{"formula": "Ac2Zr3O9", "sg": "P2/c", "xc": "r2SCAN meta-GGA", "cell volume (56 atoms) [Å³]": 845.6}
{"formula": "IrO2", "sg": "P42/mnm", "xc": "SevenNet-l3i5 (machine-learned potential)", "cell volume V [Å³]": 65.89, "number of atoms in the cell": 6}
{"formula": "Zn3SiO5", "sg": "C2, #5", "xc": "r2SCAN meta-GGA", "unit cell volume [Å³]": 238.0, "number of atoms in the cell": 18}
{"formula": "TeO2", "sg": "C2/c, #15", "xc": "PET-OMat-S+D3(BJ) (machine-learned potential)", "cell volume [Å³]": 188.1, "number of atoms in the cell": 12}
{"formula": "M'-YTaO4", "sg": "P2/c", "xc": "DFT (PBEsol)", "volume of the conventional unit cell (Z = 2) [Å³]": 145.3, "volume per atom [Å³]": 12.11}
{"formula": "C2H3N", "sg": "P21/c", "xc": "DFT-LDA", "volume of the conventional unit cell (24 atoms) [Å³]": 204.9, "volume per atom [Å³]": 8.538}
{"formula": "Ca2LaCu2", "sg": "P4/mbm", "xc": "r2SCAN meta-GGA", "volume of the conventional unit cell (10 atoms) [Å³]": 264.8}
{"formula": "ScZr2Rh9", "sg": "P4/mmm, #123", "xc": "r2SCAN meta-GGA", "cell volume V (Z = 1) [Å³]": 180.6}